Computed values

P63/mmc Ti2AlN(0001) on Pnna BiTaO4(100) / r²SCAN+rVV10 / shortest nearest-neighbour distance across the interface: 1.99 Å
triclinic C<sub>22</sub>H<sub>28</sub>Br<sub>2</sub>N<sub>4</sub>O<sub>2</sub>PdS<sub>2</sub> (P-1, #2) / r²SCAN+rVV10 shifted to the HSE06 gap / n(0): 1.85 / high-frequency dielectric constant ε<sub>∞</sub>: 3.43 / index of refraction n for 589 nm light: 1.92 / long-wavelength birefringence: 0.332 / Δn(589 nm): 0.388 / Abbe coefficient: 16
monoclinic Ti<sub>6</sub>ZnIn<sub>3</sub> (P2<sub>1</sub>/m, #11) / r2SCAN meta-GGA / 3d-projected electron count per Ti site in the occupied bands: 3.0 / E<sub>F</sub>-referenced center of mass of the occupied Ti 3d partial DOS: -1.28 eV / 3d-projected electron count per Zn site in the occupied bands: 9.9 / E<sub>F</sub>-referenced center of mass of the occupied Zn 3d partial DOS: -7.32 eV / 5s-projected electron count per In site in the occupied bands: 1.2 / E<sub>F</sub>-referenced center of mass of the occupied In 5s partial DOS: -6.26 eV
Y2RhIr (Fm-3m) / r2SCAN meta-GGA / elastic shear modulus: 39.0 GPa / elastic modulus: 106 GPa / Poisson's ratio σ: 0.36 / density: 9.86 g/cm3 / bulk modulus B: 129 GPa / Ranganathan–Ostoja-Starzewski anisotropy index: 0.29
Sc3ZrCu4 (P4/mmm) / r2SCAN meta-GGA / saturation magnetisation μ_0M_s: 0.061 T / spin polarization at the Fermi level: 7 %
hexagonal Cs<sub>3</sub>Fe<sub>2</sub>Br<sub>9</sub> (P6<sub>3</sub>/mmc, #194) / r²SCAN+U+rVV10 / m* of holes parallel to the (001) plane: 1.7 m_0 / c-axis hole effective mass: 19 m_0
monoclinic AgSc(SeO<sub>4</sub>)<sub>2</sub> (C2/m, #12) / r2SCAN meta-GGA / vibrational free energy at 50 K: 69 meV/atom / vibrational free energy at 100 K: 66 meV/atom / vibrational free energy at 200 K: 53 meV/atom / vibrational free energy at 298 K: 33 meV/atom / vibrational free energy at 600 K: -65 meV/atom / vibrational free energy at 1000 K: -249 meV/atom
Y5In2Bi (I4/mcm) / r2SCAN meta-GGA (remark: metallic, and in good metals electrons carry most of the heat) / B/G ratio: 2.01 / longitudinal elastic wave velocity (v<sub>l</sub>): 3.92 km s⁻¹ / transverse acoustic velocity: 2.14 km s⁻¹ / average sound velocity: 2.39 km s⁻¹ / T<sub>D</sub>: 231 K / minimum phonon thermal conductivity: 0.48 W/(m K)